| Formula | Space group | System | Theory | Result |
|---|---|---|---|---|
| cubic Mg2OsH6 | Fm-3m | conduction-band electrons | HSE06+SOC | S at carrier concentration 1e+18 cm⁻³ and T = 600 K -703 μV/K; S at carrier concentration 1e+19 cm⁻³ and T = 600 K -505 μV/K; S at carrier concentration 1e+20 cm⁻³ and T = 600 K -309 μV/K; S at carrier concentration 1e+21 cm⁻³ and T = 600 K -133 μV/K |
| cubic TiVTc2(331) surface | Fm-3m | - | r²SCAN | workfunction 4.2 eV |
| tetragonal BaPtAuZn2 | I4mm | - | r²SCAN | density of states at the Fermi level 0.43 per eV per atom |
| triclinic CsSrTiBr6 | P1 | - | HSE | maximum absolute site-projected moment within Ti spheres 0.87 Bohr magnetons |